crystal, space group, method, result
iron bismuth hafnium oxide (FeBi2HfO6), P21/c, DFT (PBEsol), unit cell volume (20 atoms) 257.3 Å³
C16H12BrNO2, P-1, r2SCAN+rVV10, unit cell volume 634.9 Å³; number of formula units Z 2
Hf5Ru3 intermetallic, P4/mmm, HSE06 hybrid DFT, unit cell volume 144.5 Å³; number of formula units Z 1; volume per atom 18.07 Å³
Ga3Se4, P-3m1, r2SCAN+rVV10, unit cell volume 334.5 Å³; number of atoms in the cell 14; volume per atom 23.89 Å³
Cl4Cs2F2Ta, C2/m, r2SCAN+rVV10, unit cell volume 510.1 Å³; number of atoms in the cell 18
Cs3BAs2, C2/c, DFT (PBEsol), unit cell volume 904.7 Å³; number of atoms in the cell 24
AsGa4InSb4, R3m, DFT (PBEsol), unit cell volume (hexagonal axes) 855.8 Å³; number of formula units Z 3
NbW2 intermetallic, Fd-3m, r2SCAN meta-GGA, unit cell volume 418.2 Å³; number of atoms in the cell 24
Y4Mg3Co2 intermetallic, P2/m, r2SCAN meta-GGA, unit cell volume 218.6 Å³; number of atoms in the cell 9
Br5Ca2IK2, P1, r2SCAN meta-GGA, unit cell volume (10 atoms) 376.7 Å³; volume per atom 37.67 Å³
B2NSb, R3m, MS0, unit cell volume (hexagonal axes) 291.5 Å³; number of atoms in the cell 24
Sc2MoAlGa2, C2/m, r2SCAN-L, unit cell volume 210.8 Å³; number of atoms in the cell 12